First-principles data

Calculations on ordered Sn0.1Ge0.3Si0.6 in Imm2, no. 44 with PET-MAD-S 1.6 (machine-learned potential) yield a ΘD (elastic) of 406.6 K. With r²SCAN with HSE06 band edges, we obtain for a carbon vacancy in C7 Y4 in P21/c, no. 14 (2a site, fractional coordinates 0, 0, 0, growth limit where the defect forms most readily) a ΔHf (EF = E_VBM + Eg/2) of -0.31 eV. Calculations on Au5 Ta1 in P4/mmm, no. 123 with r2SCAN yield an E_form of -0.05 eV/atom. With r²SCAN + spin-orbit coupling, we obtain for In1 S3 Si1 in P-31m, no. 162 an intrinsic electrical conductivity in the a direction divided by the relaxation time at 900 K of 0.00029 ×10¹⁸ per Ω m s and a conductivity-to-relaxation-time ratio (undoped, c direction, 900 K) of 0.00031 ×10¹⁸ per Ω m s. Calculations on pyrite-type MgSe2 with HSE06 yield a V/N of 22.5 A^3/atom. With r²SCAN+rVV10, we obtain for C12H9ClN2S in P-1, no. 2 a Vzz(S) of 19.0 ×10²¹ V/m², a (Vxx − Vyy)/Vzz at the S site of 0.92, a modulus of the sulfur nuclear quadrupole coupling e²Qq/h of 31.9 MHz, a highest-frequency S NQR line of 18.1 MHz, a Vzz(Cl) of 34.3 ×10²¹ V/m² and a (Vxx − Vyy)/Vzz at the Cl site of 0.10. Calculations on holes in KOH in P21/c with r²SCAN + spin-orbit coupling yield a Seebeck coefficient S at T = 600 K and doping concentration 1e+18 cm⁻³ of 737 uV/K, a Seebeck coefficient S at T = 600 K and doping concentration 1e+19 cm⁻³ of 539 uV/K, a Seebeck coefficient S at T = 600 K and doping concentration 1e+20 cm⁻³ of 340 uV/K and a Seebeck coefficient S at T = 600 K and doping concentration 1e+21 cm⁻³ of 144 uV/K. With r2SCAN, we obtain for Zr3Mn2Pt in P4/mmm a largest spin magnetic moment in an atom-centered sphere of 3.50 μB.